- CuPd2F6 in C2/c: r2SCAN + SOC orbital moments (spins along b, Cu) 0.026 μB, orbital moments (spins along [0.77 0 1], Cu) 0.029 μB
- Nb2VPt in P42/mmc, tetragonal: r2SCAN + SOC orbital moments (spins along a, V) -0.014 μB
- Sc2Ti2BiSb in I4mm: r2SCAN + SOC orbital moments (spins along [1 −1 0], Ti) -0.007 μB
- Rb2KVI6 in R-3: r2SCAN + SOC orbital moments (spins along c, V) 0.050 μB, orbital moments (spins along a, V) -0.025 μB
- Mn2RhTe6 in P-31m: r2SCAN + SOC orbital moments (spins along c, Rh) 0.015 μB, orbital moments (spins along [1 −1 0], Mn) 0.049 μB, orbital moments (spins along [1 −1 0], Rh) 0.025 μB
- FeRu2Ir9 in P4/mmm, tetragonal: r2SCAN + SOC orbital moments (spins along a, Fe) 0.086 μB, orbital moments (spins along a, Ru) 0.018 μB, orbital moments (spins along c, Fe) 0.085 μB
- Ti7VN8 in Fm-3m, cubic: r2SCAN + SOC orbital moments (spins along a, V) -0.019 μB
- ZrNi5 in P6/mmm, hexagonal: r2SCAN + SOC orbital moments (spins along c, Zr) -0.003 μB
- Zn2MnPd2O8 in C2/m, monoclinic: r2SCAN + SOC orbital moments (spins along [−0.11 1 0.04], Mn) -0.013 μB
- CuMgGeO4 in Imma, orthorhombic: r2SCAN + SOC orbital moments (spins along b, Cu) 0.025 μB, orbital moments (spins along a, Cu) 0.028 μB
- Sr3VSi2O8 in P-3m1, trigonal: r2SCAN + SOC orbital moments (spins along a, V) -0.025 μB
- NiRh6Pt in C2/m, monoclinic: r2SCAN + SOC orbital moments (spins along [1 0 0.47], Ni) 0.061 μB, orbital moments (spins along b, Ni) 0.059 μB